r2SCAN+U run on Li3Mn9O16 (C2, no. 5), element: Li finished: average binding energy of lithium to the host lattice = 4.05 eV, mean deinsertion voltage from the starting composition to the Li-free host = 4.05 V, ΔV/V0 on Li insertion (V0 = volume of the Li-free host) = 11.2 %, energy of the fully Li-extracted structure relative to competing phases = 102 meV atom⁻¹